According to r2SCAN, Pt2Rh5Ru2 (P-1) has an electrons per atom (filled shells, Ru 4d) of 7.1, a band centre from the Fermi level (filled shells, Ru 4d) of -3.10 eV, an electrons per atom (filled shells, Rh 4d) of 8.1, a band centre from the Fermi level (filled shells, Rh 4d) of -3.13 eV, an electrons per atom (filled shells, Pt 5d) of 8.8 and a band centre from the Fermi level (filled shells, Pt 5d) of -4.09 eV.
According to r2SCAN, PbTl2Cs (P21/m) has a volume of 39 Å³ per atom.
At the r2SCAN level, Sc2O3 (P-421c) shows a highest zone-centre vibration of the computed cell of 732.6 cm⁻¹.
According to r2SCAN, Pt7RhLa2P (Amm2) has an electrons per atom (filled shells, Pt 5d) of 8.9, a band centre from the Fermi level (filled shells, Pt 5d) of -3.44 eV, an electrons per atom (filled shells, P 3p) of 3.4 and a band centre from the Fermi level (filled shells, P 3p) of -5.42 eV.
According to r2SCAN, CuNiCo2 (R3m) has a shear modulus of 90.4 GPa, a Young's modulus of 236 GPa, a Poisson ratio of 0.31, a density of 9.20 g/cm³, a hydrostatic bulk modulus of 203 GPa and a universal anisotropy index of 1.5.
According to r2SCAN, CuPt2Ti2 (P4/mbm) has a reflectance (450 nm) of 47 %, a reflectance (550 nm) of 56 %, a reflectance (633 nm) of 55 % and a reflectance (650 nm) of 56 %.
At the r²SCAN with hybrid band edges level, the a-Y0.7Si0.3O1.41N0.16/SiGe3 interface (remark: a learned potential made the glass; this method failed its lab check) shows an electron barrier of 2.541 eV and a hole barrier of 2.35 eV.
At the r²SCAN+rVV10 level, C8H15NO2 (P-1) shows a field gradient Vzz (N) of 2.61 ×10²¹ V/m², a field gradient's asymmetry (N) of 0.14, a quadrupole coupling size (N) of 1.29 MHz and a highest NQR line (N) of 1.01 MHz.
According to optB88-vdW, ordered Hf0.5Ti0.5Sn (P4/mmm) has an energy of formation of -0.1 eV per atom.
At the r2SCAN level, PtZr3S (Cmcm) (remark: metallic, and in good metals electrons carry most of the heat) shows a bulk over shear modulus of 2.58, a longitudinal sound speed of 5.05 km/s, a transverse sound speed of 2.55 km/s, a mean sound speed of 2.86 km/s, a Debye temperature of 315 K and a minimum lattice thermal conductivity of 0.77 W/(m K).
At the r²SCAN+rVV10 level, Au2BaGeSe2S2 (C2) shows an electrons per atom (filled shells, Ba 5p) of 6.0, a band centre from the valence band top (filled shells, Ba 5p) of -13.49 eV, an electrons per atom (filled shells, Au 5d) of 9.6, a band centre from the valence band top (filled shells, Au 5d) of -3.65 eV, an electrons per atom (filled shells, Ge 4s) of 1.3 and a band centre from the valence band top (filled shells, Ge 4s) of -10.61 eV.
At the r2SCAN level, La4SiO8 (Pnma) (at 300 K) shows a frequency below which heat is carried (50%) of 60 cm-1 and a frequency below which heat is carried (90%) of 256 cm-1.